Calculated properties

Task: estimate the r²SCAN result for Cr₃Mn₃Se₈ (R-3m, #166).
Answer: E_form -0.87 eV per atom

Task: estimate the r²SCAN + SOC result for holes in the valence band of CsLi₂O₃H₃ (P2₁/m, #11) (remark: The holes are so heavy that they may hop rather than move in bands, which the calculation assumes).
Answer: Seebeck coefficient (1e+18 cm⁻³ doping, 900 K) 892 μV K⁻¹, Seebeck coefficient (1e+19 cm⁻³ doping, 900 K) 694 μV K⁻¹, Seebeck coefficient (1e+20 cm⁻³ doping, 900 K) 495 μV K⁻¹ and Seebeck coefficient (1e+21 cm⁻³ doping, 900 K) 297 μV K⁻¹

Task: estimate the r²SCAN result for Ru₂CuBa₃O₉ (P2₁/m, #11).
Answer: bulk/shear modulus ratio 2.19, longitudinal sound velocity 5.15 km/s, shear-wave speed c_s 2.74 km/s, mean sound speed 3.07 km/s, Debye temperature 381 K and minimum lattice contribution to the thermal conductivity 1.0 W/m-K

Task: estimate the PBEsol result for Cu₂AgRu (P2/m, #10).
Answer: N(E) within ~0.2 eV of E_F 0.450 states/eV per atom and ⟨v_F⟩ 4.929 10⁵ m/s

Task: estimate the PBEsol result for Ca3BSbO3 (P63/mmc).
Answer: calculated maximum gap around the Fermi energy 2.141 eV and calculated energy separation between the highest filled and lowest empty states 2.141 eV

Task: estimate the PET-OMat-S (machine-learned potential) result for ErMo5 (P4/mmm).
Answer: mean atomic volume 17.4 Å^3/atom

Q: What does r²SCAN give for ZnCo₂Zr (Fm-3m, #225)?
A: The avg. Bader charge (Zr) is 1.41 e, the avg. Bader charge (Co) is -0.65 e and the avg. Bader charge (Zn) is -0.10 e.

Task: estimate the r²SCAN+rVV10 result for Os₂AgF₁₂ (P-1, #2).
Answer: net magnetization 0.33 μ_B/atom

Q: What does r²SCAN give for Ga₂Pd₂Sm (I4/mmm, #139) (remark: 4f levels left out)?
A: The calculated electronic band gap is 0.00 eV.

Q: What does r²SCAN+rVV10 with HSE06 band edges give for P63/mmc Ti(10-10) on Fm-3m SrS(100) (remark: this method failed a lab check: a barrier's change between two metals on one substrate)?
A: The electron Schottky barrier is 0.0770 eV and the hole Schottky barrier is 3.34 eV.

Task: estimate the HSE06 result for CoBPO4(OH)2 (P3121).
Answer: high-frequency dielectric constant 2.71, refractive index 1.65, Δn 0.035, sub-gap reflectivity R 0.059 and α_el 8.85 Å³ per formula unit

Q: What does r²SCAN give for the (10-14) surface of KLaSe2 (R-3m)?
A: The E_vac − E_VBM is 4.91 eV.